Calculated properties

According to r²SCAN, GaRhO3 (space group R-3) has a cell volume (hexagonal axes) of 305.7 Å³ and a number of formula units Z of 6.
According to MACE-MPA-0 (machine-learned potential), SnSi7Ge7C (space group R3m) has a unit cell volume (hexagonal axes) of 1009 Å³ and a number of atoms in the cell of 48.